First-principles data

[r2SCAN+rVV10] MgCr2Cl6 (space group #12): cell volume V = 398.4 Å³, number of atoms in the cell = 18, volume per atom = 22.13 Å³
[r2SCAN] AuZn2Sn (space group #123): cell volume V = 74.60 Å³, number of formula units Z = 1
[r2SCAN] Pd2CdAl (space group #225): cell volume V = 249.9 Å³, number of formula units Z = 4
[HSEsol] iron(II) sulfide (space group #194) (remark: doubtful: a missing or small moment may come from starting with too little spin, or none): cell volume V (4 atoms) = 50.25 Å³
[rVV10] ZrMoTe4 (space group #10): cell volume V (6 atoms) = 169.9 Å³, volume per atom = 28.31 Å³
[r2SCAN] Na3BaSrN (space group #164): cell volume V (Z = 2) = 428.3 Å³
[r2SCAN] AuAgIn (space group #216): cell volume V (Z = 4) = 266.0 Å³, volume per atom = 22.17 Å³
[r2SCAN] cesium tetrachloroaluminate (space group #62): cell volume V = 787.6 Å³, number of formula units Z = 4
[PBE] CoNiSi (space group #31): cell volume V = 129.7 Å³, number of formula units Z = 4, volume per atom = 10.81 Å³
[rVV10] rock-salt SnTe (space group Fm-3m): cell volume V = 271.1 Å³, number of formula units Z = 4, volume per atom = 33.89 Å³
[WC] GePtO4 (space group I41md): cell volume V (Z = 4) = 246.8 Å³
[r2SCAN] CsLiZnF4 (space group #123): cell volume V = 113.0 Å³, number of formula units Z = 1
[LDA] BaSrCl4 (space group #123): cell volume V = 167.0 Å³, number of formula units Z = 1
[r2SCAN+rVV10] HoBiSe3 (space group #62): cell volume V = 571.2 Å³, number of atoms in the cell = 20
[PBEsol] LiPSe2 (space group #9): cell volume V (Z = 4) = 324.2 Å³, volume per atom = 20.26 Å³
[r2SCAN] Rb2AgEuF6 (space group #2): cell volume V = 188.5 Å³, number of atoms in the cell = 10
[SevenNet-l3i5 (machine-learned potential)] CdSc2SnO6 (space group #146): cell volume V (hexagonal axes, Z = 3) = 381.6 Å³
[rMS-RPBEl] MgZn3Se3Te (space group Pmm2): cell volume V = 205.6 Å³, number of formula units Z = 1
[PBEsol] GaAl2BAs4 (space group P3m1): cell volume V (8 atoms) = 163.6 Å³, volume per atom = 20.45 Å³
[r2SCAN] LaScSe2 (space group #123): cell volume V = 100.5 Å³, number of atoms in the cell = 4
[LDA] hafnium oxysulfide (space group #198): cell volume V (12 atoms) = 174.8 Å³
[r2SCAN] Ga4BiSb3 (space group R3m): cell volume V (hexagonal axes) = 710.6 Å³, number of atoms in the cell = 24
[PBEsol] PdNiAuZn (space group F-43m): cell volume V (Z = 4) = 219.1 Å³, volume per atom = 13.70 Å³
[r2SCAN+rVV10] Gd4Al4O11 (space group Pm): cell volume V = 204.2 Å³, number of formula units Z = 1